We ran DFT (PBE) on Ti₃HC₂O₂ (P3̄m1) and found that its total magnetization per formula unit is 0.00 Bohr magnetons.
We ran DFT (r2SCAN) on Ru₂Lu₃Ge₃ (Cmcm) and found that its total magnetic moment per formula unit is 0.00 μB.